Calculated properties

1. Cr3SiP2 (Pnma), compare: mixture: GGA-PBEsol band gap calculated with the PBEsol functional 0.00 eV
2. tetragonal Hf2MnIn (P4/mmm), compare: mixture: GGA-PBEsol band gap calculated with the PBEsol functional 0.00 eV